DFT results

* Sc3Er2S6 (C2/m, No. 12): linear response in r2SCAN electron-phonon coupling constant λ 0.39
* B19 MoRh (Pmma): linear response in PBEsol electron-phonon coupling constant λ 0.50
* Zn2Mg3Ba (P6/mmm, No. 191), spin-orbit: if heavy: linear response in r2SCAN electron-phonon coupling constant λ 0.54
* ordered Zr0.5Ti0.5N (R-3m, No. 166): linear response in r2SCAN electron-phonon coupling constant λ 0.823
* Si3B11 (Cm, No. 8), spin-orbit: if heavy: linear response in r2SCAN electron-phonon coupling constant λ 0.53